First-principles data

## monoclinic ZrTlKS3 (P21/m)
DFT-r2SCAN results
bandgap (r2SCAN, SOC not included): 1.27 eV

## rhombohedral Bi2Sr3Te2S4 (R-3m)
DFT-r2SCAN results
bandgap (r2SCAN, SOC not included): 1.35 eV

## C8H20N22O6 (P-1)
DFT-r2SCAN results
bandgap (r2SCAN, SOC not included): 3.07 eV

## orthorhombic InBa2SbS5 (Cmc21)
DFT-r2SCAN results
bandgap (r2SCAN, SOC not included): 1.50 eV